Simulation summary

F6 Fr2 Tc1 in P-3m1, no. 164 by r2SCAN meta-GGA => net spin moment 0.00 μ_B/atom